Computed values

According to r2SCAN, Cu2Te (P6_3/mmc, #194) has a unit cell volume of 116.2 Å³ and a number of atoms in the cell of 6.

At the MACE-MPA-0 (machine-learned potential) level, H-LaBO3 (P2_1/m, #11) shows a unit cell volume (10 atoms) of 132.7 Å³.